Computed values

Within DFT-HSE06, melilite-type Er$_2$Be$_2$GeO$_7$ is found to have an electronic permittivity of 3.40, a refractive index of 1.84, a birefringence of 0.036, a reflectance below the gap of 0.088 and an electronic polarisability of 13.5 Å³ per formula unit. Within DFT-r2SCAN, trigonal Li$_2$TiN$_2$ in P$\bar{3}$m1, trigonal (remark: doubtful) is found to have a mean electronic relative permittivity of 8.826 and a long-wavelength refractive index (mean over directions) of 2.971. Within HSE06+SOC, p-type transport in monoclinic SnSbBS$_4$ in P2$_1$, monoclinic is found to have a Seebeck coefficient at 300 K (doping 1e+18 per cm³) of 594 μV/K, a Seebeck coefficient at 300 K (doping 1e+19 per cm³) of 396 μV/K, a Seebeck coefficient at 300 K (doping 1e+20 per cm³) of 202 μV/K and a Seebeck coefficient at 300 K (doping 1e+21 per cm³) of 43 μV/K. Within DFT-r2SCAN, Na2C2 in I41/acd is found to have a field gradient Vzz (Na) of 0.39 ×10²¹ V/m², a field gradient's asymmetry (Na) of 0.97, a quadrupole coupling size (Na) of 0.975 MHz, a highest NQR line (Na) of 0.558 MHz, a field gradient Vzz (C) of -6.73 ×10²¹ V/m² and a field gradient's asymmetry (C) of 0.02.